compound; symmetry; functional; result
Ni2GeTi; Pmmn; DFT (PBE); conventional cell volume (Z = 2) 102.3 Å³
orthorhombic NiGe2 (nickel digermanide); Pnnm, orthorhombic; r2SCAN meta-GGA; "conventional cell volume (Z = 2) 91.98 Å³; volume per atom 15.33 Å³"
cubic NbFe2In; Fm-3m, cubic; r2SCAN meta-GGA; conventional cell volume (16 atoms) 225.7 Å³
monoclinic Sn3Ge2Si7; Cm, monoclinic; GFN1-xTB (tight binding); "conventional cell volume 581.5 Å³; number of formula units Z 2"
rhombohedral ZnS (zinc sulphide); R3m, rhombohedral; DFT (PBEsol); conventional cell volume (hexagonal axes, Z = 12) 461.2 Å³
cubic barium plumbate; -; PET-OMat-S (machine-learned potential); conventional cell volume (Z = 1) 82.41 Å³
BaVO2H; P4/mmm; AM05; conventional cell volume (Z = 1) 61.35 Å³
tetragonal SrCdF4; P4/nmm, tetragonal; vdW-DF-cx; conventional cell volume (Z = 2) 176.6 Å³